Na2Np2O7Rb in P-1, triclinic was studied in r²SCAN+U, where its energy above the convex hull equals 50 meV per atom and its mass density equals 6.52 g/cm³.
Within r²SCAN+rVV10, amorphous Sb38Ge24Se38 (remark: a learned potential made the glass; its conductivities tend to be high) is found to have a minimum thermal conductivity κ_min at 300 K from the Cahill model of 0.32 W/(m·K), a Cahill–Pohl κ_min in the high-temperature limit of 0.33 W/(m·K), a P-wave velocity V_P of 2.65 km s⁻¹ and a transverse sound velocity of 1.45 km s⁻¹.
AuGeTm in P63mc, hexagonal was studied in SCAN+rVV10, where its net spin moment equals 0.58 μB per atom.
Within r²SCAN+rVV10, Cl2F2InRb in P4/mmm, tetragonal is found to have an E_f of -2.38 eV/atom.
Within r²SCAN+rVV10, R-3m MoB2(01-12) on R-3m Bi2Se3(0001) is found to have a shortest distance across the interface of 2.02 angstrom and an interface dipole of -0.71 eV.
Within hybrid DFT (HSE06), C11H9NO4 in P-1 is found to have a theoretical min. direct gap of 3.00 eV and a theoretical E_g^SOC of 3.00 eV.
Within WC, BaO in P42/mnm, tetragonal is found to have a lowest zone-center optical phonon frequency (negative if imaginary) of 38.74 cm⁻¹.
Within GLLB-SC, KAgPtF6 in P312 (+2% biaxial strain in the (0001) plane) is found to have a theoretical band gap of 4.06 eV.